Simulation summary

According to HSE06, interstitial H in cinnabar-type HgSe (space group P3221) has a transition level above valence band (+1/0) of 1.41 eV and a transition level below conduction band (+1/0) of 0.01 eV.

According to HSE06, O on Cl's site in ErBi2O4Cl (space group P4/mmm) (remark: 4f levels left out) has a transition level above valence band (+1/0) of 0.90 eV, a transition level below conduction band (+1/0) of 1.55 eV, a transition level above valence band (0/-1) of 0.93 eV and a transition level below conduction band (0/-1) of 1.51 eV.

According to HSE06, a vacancy on the P sublattice (VP) in MgSnP₂ (magnesium tin phosphide) (space group I-42d) has a transition level above valence band (+3/+1) of 0.01 eV, a transition level below conduction band (+3/+1) of 2.08 eV, a transition level above valence band (+1/0) of 0.91 eV, a transition level below conduction band (+1/0) of 1.19 eV, a transition level above valence band (0/-1) of 1.23 eV and a transition level below conduction band (0/-1) of 0.87 eV.

According to PBE0, a vacancy on the O sublattice complexed with H at an interstitial site (V_O–Hᵢ) in zircon-type ZrSiO₄ (remark: the atom fills the vacancy) has a transition level above valence band (+3/+1) of 2.68 eV and a transition level above valence band (+1/-1) of 5.80 eV.

According to HSE06, Co incorporated on the Hf sublattice (CoHf) in CuInHfS₄ (copper indium hafnium sulfide) (space group Imma) has a transition level above valence band (0/-1) of 0.02 eV, a transition level below conduction band (0/-1) of 1.28 eV, a transition level above valence band (-1/-2) of 0.46 eV and a transition level below conduction band (-1/-2) of 0.84 eV.

At the r²SCAN with HSE06 band edges level, a vacancy on the Cu sublattice (VCu) in Ba₂Cu₂Cd₂S₅ (barium copper cadmium sulfide) (space group C2/m) (remark: further charges may be stable) shows a transition level above valence band (0/-1) of 0.21 eV and a transition level below conduction band (0/-1) of 1.98 eV.

According to DD-RSH-CAM, Pt on Zr's site in monoclinic ZrO2 (space group P21/c) has a transition level above valence band (+1/0) of 1.67 eV, a transition level below conduction band (+1/0) of 4.61 eV, a transition level above valence band (0/-2) of 3.38 eV, a transition level below conduction band (0/-2) of 2.90 eV, a transition level above valence band (-2/-4) of 5.21 eV and a transition level below conduction band (-2/-4) of 1.06 eV.

According to r²SCAN with HSE06 band edges, Mg incorporated on the Sc sublattice (MgSc) in Sc₄C₃ (scandium carbide) (space group I-43d) has a transition level above valence band (0/-1) of 0.00 eV and a transition level below conduction band (0/-1) of 1.01 eV.

According to HSE06, a vacancy on the Sb sublattice (VSb) in gallium antimonide (GaSb) (remark: v_Sb(-1) can rearrange into a lower defect; v_Sb can rearrange into a lower defect) has a transition level above valence band (+1/-1) of 0.40 eV and a transition level below conduction band (+1/-1) of 0.36 eV.

According to r²SCAN with HSE06 band edges, N incorporated on the O sublattice (NO) in BaSr₂MgSi₂O₈ (space group P-3m1) (site 6i at 0.18 0.82 0.68) has a transition level above valence band (+1/0) of 1.29 eV, a transition level below conduction band (+1/0) of 5.37 eV, a transition level above valence band (0/-1) of 2.50 eV and a transition level below conduction band (0/-1) of 4.16 eV.

According to HSE06, I incorporated on the Se sublattice (ISe) in Th₂Se₅ (thorium selenide) (space group Pbcn) (site 4c at 0 0.75 0.25) (remark: further charges may be stable) has a transition level above valence band (+1/0) of 1.36 eV and a transition level below conduction band (+1/0) of 0.00 eV.

At the r²SCAN with HSE06 band edges level, Li incorporated on the Sr sublattice (LiSr) in Sr₆SnO₈ (strontium tin oxide) (space group Fm-3m) (remark: further charges may be stable) shows a transition level above valence band (0/-1) of 1.23 eV and a transition level below conduction band (0/-1) of 2.73 eV.

According to r²SCAN+rVV10 with HSE06 band edges, N incorporated on the O sublattice (N_O) in vanadium pentoxide (V₂O₅) (space group Cmcm) (site 8f at 0 0.25 0.57) has a transition level above valence band (+3/+2) of 1.95 eV and a transition level below conduction band (+3/+2) of 1.76 eV.

At the r²SCAN+rVV10 with HSE06 band edges level, a vacancy on the K sublattice (VK) in K₆Na₃GaSb₄ (potassium sodium gallium antimonide) (space group P6₃/mmc) (remark: further charges may be stable) shows a transition level above valence band (0/-1) of 0.56 eV and a transition level below conduction band (0/-1) of 0.82 eV.

At the r²SCAN with HSE06 band edges level, Se incorporated on the P sublattice (SeP) in CaIr₂P₂ (calcium iridium phosphide) (space group P3₂21) (remark: further charges may be stable) shows a transition level above valence band (+1/-1) of 0.56 eV and a transition level below conduction band (+1/-1) of 0.16 eV.

According to r2SCAN, C on Si's site next to interstitial C in 4H-SiC (space group P63mc) has a transition level above valence band (+2/+1) of 0.77 eV, a transition level above valence band (+1/0) of 1.23 eV and a transition level above valence band (0/-1) of 2.31 eV.

According to HSE06, a vacancy on the Sb sublattice (VSb) in BiSnSbO₆ (space group P-31c) has a transition level above valence band (0/-1) of 0.99 eV, a transition level below conduction band (0/-1) of 2.45 eV, a transition level above valence band (-1/-2) of 1.00 eV, a transition level below conduction band (-1/-2) of 2.44 eV, a transition level above valence band (-2/-3) of 1.27 eV and a transition level below conduction band (-2/-3) of 2.17 eV.

According to HSE06, Sn incorporated on the Ga sublattice complexed with a N interstitial (Sn_Ga–Nᵢ) in gallium nitride (GaN) has a transition level above valence band (+2/+1) of 1.32 eV, a transition level below conduction band (+2/+1) of 1.88 eV, a transition level above valence band (+1/0) of 1.84 eV and a transition level below conduction band (+1/0) of 1.36 eV.

According to HSE06, F incorporated on the O sublattice complexed with Si incorporated on the Ge sublattice (FO–SiGe) in hexagonal germanium dioxide (remark: F_O–Si_Ge(-1) has rearranged away from the named sites) has a transition level above valence band (+1/-1) of 4.46 eV and a transition level below conduction band (+1/-1) of 1.01 eV.

At the HSE06 level, N incorporated on the O sublattice complexed with Y incorporated on the Hf sublattice (NO–YHf) in hafnon (hafnium silicate) shows a transition level above valence band (0/-1) of 2.00 eV, a transition level below conduction band (0/-1) of 5.24 eV, a transition level above valence band (-1/-2) of 3.12 eV and a transition level below conduction band (-1/-2) of 4.12 eV.

According to HSE06, an O interstitial (Oᵢ) in GeSi₂O₆ (space group C2/c) has a transition level above valence band (+1/0) of 1.25 eV, a transition level below conduction band (+1/0) of 5.38 eV, a transition level above valence band (0/-1) of 3.94 eV, a transition level below conduction band (0/-1) of 2.69 eV, a transition level above valence band (-1/-2) of 4.30 eV and a transition level below conduction band (-1/-2) of 2.33 eV.

At the HSE06 level, a N interstitial (Nᵢ) in InGaN₂ (indium gallium nitride) (space group I-42d) (remark: further charges may be stable) shows a transition level above valence band (+2/+1) of 0.51 eV and a transition level below conduction band (+2/+1) of 0.99 eV.

At the r²SCAN+rVV10 with HSE06 band edges level, P incorporated on the S sublattice (PS) in RbPaS₃ (rubidium protactinium sulfide) (space group Pm-3m) shows a transition level above valence band (0/-1) of 0.85 eV and a transition level below conduction band (0/-1) of 1.27 eV.

At the HSE06 level, a vacancy on the O sublattice (VO) in MgSn(BO₃)₂ (space group R-3) (remark: further charges may be stable) shows a transition level above valence band (+2/0) of 2.85 eV and a transition level below conduction band (+2/0) of 2.99 eV.

At the HSE06 level, Cl incorporated on the O sublattice (ClO) in C₁₆H₆O₈Pb₂ (space group C2/m) (site 8j at 0.2 0.19 0.79) shows a transition level above valence band (+1/0) of 2.26 eV and a transition level below conduction band (+1/0) of 0.99 eV.

At the r²SCAN+rVV10 with HSE06 band edges level, antisite As on the S sublattice (AsS) in cesium tetrathioarsenate (Cs₃AsS₄) (space group Pnma) (site 8d at 0.17 0.59 0.96) shows a transition level above valence band (+2/+1) of 0.19 eV, a transition level below conduction band (+2/+1) of 3.28 eV, a transition level above valence band (+1/0) of 1.26 eV, a transition level below conduction band (+1/0) of 2.21 eV, a transition level above valence band (0/-1) of 2.19 eV and a transition level below conduction band (0/-1) of 1.29 eV.

At the HSE06 level, La on Ca's site in CaCN2 (space group R-3m) shows a transition level above valence band (+1/-1) of 3.98 eV and a transition level below conduction band (+1/-1) of 0.84 eV.

According to HSE06, O vacancy in BaZr(BO3)2 (space group R-3) (remark: further charges may be stable) has a transition level above valence band (+2/0) of 3.38 eV, a transition level below conduction band (+2/0) of 2.68 eV, a transition level above valence band (0/-1) of 5.28 eV, a transition level below conduction band (0/-1) of 0.78 eV, a transition level above valence band (-1/-2) of 5.80 eV and a transition level below conduction band (-1/-2) of 0.26 eV.

According to HSE06, C incorporated on the Al sublattice complexed with Cl incorporated on the O sublattice (CAl–ClO) in corundum (alumina) (remark: C_Al–Cl_O(-2) can rearrange into a lower defect; C_Al–Cl_O(-2) has rearranged away from the named sites; C_Al–Cl_O(-3) has rearranged away from the named sites; C_Al–Cl_O can rearrange into a lower defect) has a transition level above valence band (-2/-3) of 6.38 eV and a transition level below conduction band (-2/-3) of 1.72 eV.

At the HSE06 level, interstitial Mo in Y2Mo4O15 (space group P21/c) (remark: further charges may be stable) shows a transition level above valence band (+6/+5) of 0.08 eV, a transition level below conduction band (+6/+5) of 4.71 eV, a transition level above valence band (+5/+4) of 1.02 eV, a transition level below conduction band (+5/+4) of 3.78 eV, a transition level above valence band (+4/+3) of 1.59 eV and a transition level below conduction band (+4/+3) of 3.20 eV.

According to HSE06, Li on Zn's site in ZnBe3Te4 (space group P-43m) has a transition level above valence band (0/-1) of 0.12 eV and a transition level below conduction band (0/-1) of 2.59 eV.

At the HSE06 level, C incorporated on the As sublattice (CAs) in SrZn₂As₂ (strontium zinc arsenide) (space group P-3m1) shows a transition level above valence band (0/-1) of 0.01 eV and a transition level below conduction band (0/-1) of 1.13 eV.